DFT results

La₃CoSb in Pm-3m by MACE-MPA-0 (machine-learned potential) => unit cell volume 144.4 Å³, number of formula units Z 1, volume per atom 28.88 Å³
MgGa₂SnN₄ in I-42m by PET-OMAD-S+D3(BJ) (machine-learned potential) => unit cell volume (16 atoms) 197.6 Å³
ordered Hf₀.₈Ti₀.₂N in I4/mmm by LDA => unit cell volume 216.4 Å³, number of atoms in the cell 20
ordered Ta₀.₅Nb₀.₅Au in Cmm2 by PET-OMat-S (machine-learned potential) => unit cell volume (8 atoms) 143.8 Å³, volume per atom 17.98 Å³
Ni₈In₄TaTe₈ in P6₃/mmc by r²SCAN+rVV10 => unit cell volume (Z = 2) 853.0 Å³
ordered Ga₀.₇₅Al₀.₂₅P in Cm by r²SCAN+D3(BJ) => unit cell volume (16 atoms) 325.0 Å³, volume per atom 20.31 Å³
YInN₂ in P4/mmm by MACE-MPA-0 (machine-learned potential) => unit cell volume 56.01 Å³, number of atoms in the cell 4
manganese bismuthide in P4/nmm by r²SCAN+rVV10 => unit cell volume (Z = 2) 114.0 Å³
Ba₄P₆N₁₂S in I-43m by r²SCAN+rVV10 => unit cell volume 727.7 Å³, number of atoms in the cell 46
Ag₆Al in C2/m by MACE-MPA-0 (machine-learned potential) => unit cell volume (14 atoms) 245.9 Å³, volume per atom 17.56 Å³
NaNbS₂ in P6₃/mmc by r²SCAN+rVV10 => unit cell volume 140.7 Å³, number of atoms in the cell 8
MgZn₅S₆ in C222 by PET-MAD-S 1.6 (machine-learned potential) => unit cell volume (24 atoms) 481.5 Å³, volume per atom 20.06 Å³